{"compound": "Rb2Pb4O7", "space_group": "P-1", "method": "DFT-r2SCAN", "unit cell volume (26 atoms) [Å³]": 499.2, "volume per atom [Å³]": 19.20}
{"compound": "monoclinic MnSiP5", "space_group": "C2/m", "method": "DFT-r2SCAN", "volume of the conventional unit cell (28 atoms) [Å³]": 422.2}
{"compound": "orthorhombic La2YLuO4Te2", "space_group": "Amm2", "method": "DFT-r2SCAN", "unit-cell volume [Å³]": 410.5, "number of atoms in the cell": 20, "volume per atom [Å³]": 20.53}
{"compound": "Li4BaSe2I2", "space_group": "P4/mmm", "method": "DFT-PBEsol", "volume of the conventional unit cell (9 atoms) [Å³]": 261.8}